Simulation summary

With HSE, we obtain for Ta4WN5 (tantalum tungsten nitride) (space group No. 187) a cell volume (10 atoms) of 105.4 Å³. With r²SCAN, we obtain for Mg3BN3 (space group No. 123) a cell volume (Z = 1) of 74.29 Å³. Calculations on GaAl3S6 (space group Cm) with r²SCAN yield a cell volume (20 atoms) of 377.0 Å³. With r2SCAN+D3(BJ)-ATM, we obtain for Sc2In2YN5 (scandium indium yttrium nitride) (space group No. 160) a cell volume (hexagonal axes, Z = 3) of 372.6 Å³ and a volume per atom of 12.42 Å³. With r2SCAN+SOC, we obtain for BeCd2ZnTe4 (beryllium cadmium zinc telluride) (space group No. 160) a cell volume (hexagonal axes, 24 atoms) of 727.7 Å³. With r²SCAN, we obtain for LiSrH2I (space group No. 99) a cell volume of 111.2 Å³ and a number of formula units Z of 1. Calculations on MoZrCN (space group No. 99) with r²SCAN yield a cell volume of 91.94 Å³ and a number of formula units Z of 2. With r2SCAN+D3(BJ), we obtain for Ga2AlTe3 (space group C2/m) a cell volume of 741.1 Å³ and a number of atoms in the cell of 24. Calculations on Bi2AlO5 (bismuth aluminum oxide) (space group No. 4) with r2SCAN+rVV10 yield a cell volume (Z = 4) of 433.6 Å³. With r²SCAN, we obtain for HgCu8 (space group I4/mmm) a cell volume (Z = 2) of 224.8 Å³. Calculations on Ta2WCu (space group Fm-3m) with AM05 yield a cell volume (Z = 4) of 252.1 Å³. With GGA-PBE, we obtain for LaAgSi (lanthanum silver silicide) (space group No. 109) a cell volume (12 atoms) of 287.4 Å³.